Calculated properties

Compound & Space group & Functional & Result \\
\hline
SrCaCuO3 & C2/m & r2SCAN+U & mean Bader basin volume (Sr) 16.0 Å³; mean Bader basin volume (Ca) 11.7 Å³; mean Bader basin volume (Cu) 11.6 Å³; mean Bader basin volume (O) 13.8 Å³ \\
Cs2(UO2)2(SO4)3 & P-421m & r²SCAN & mean Bader basin volume (Cs) 38.6 Å³; mean Bader basin volume (U) 14.6 Å³; mean Bader basin volume (S) 3.5 Å³; mean Bader basin volume (O) 16.5 Å³ \\
Pd7SnP2Te2 & I4/mmm & r²SCAN & mean Bader basin volume (Pd) 17.3 Å³; mean Bader basin volume (Sn) 16.0 Å³; mean Bader basin volume (P) 16.6 Å³; mean Bader basin volume (Te) 26.3 Å³ \\
Mg2RhZn6 & P-3m1 & r²SCAN & mean Bader basin volume (Mg) 6.5 Å³; mean Bader basin volume (Rh) 26.8 Å³; mean Bader basin volume (Zn) 17.3 Å³ \\